crystal & symmetry & method & remark & magnetic moment [μB/formula unit] \\
\hline
TbNiGe2 & Cmcm & revTPSS & 4f moments left out & 0.00 \\
Y3RhGa3 & C2/m & r2SCAN & - & 0.00 \\
Mn2ScO6 & P-31m & r2SCAN & - & 5.00 \\
K2Te3 & C2/c & r2SCAN & - & 0.00 \\
AlSi3As & Cc & r2SCAN+rVV10 & - & 0.00 \\
Mg3Te2Se & Cc & r2SCAN+rVV10 & - & 0.00 \\
MgCoRhS4 & Imma & r2SCAN & - & 0.00 \\
Ti4Cu3Ga & R-3m & r2SCAN & - & 2.93 \\
BeUO4 & Cmcm & r2SCAN & - & 0.00 \\
KPd3O6 & Cmcm & PBEsol & the magnetic order is undecided & 0.00 \\
Rb2UO4 & I4/mmm & HSE06 & - & 0.00 \\
DyPtBi & F-43m & r2SCAN & other calculations of this phase find no net moment & 4.88 \\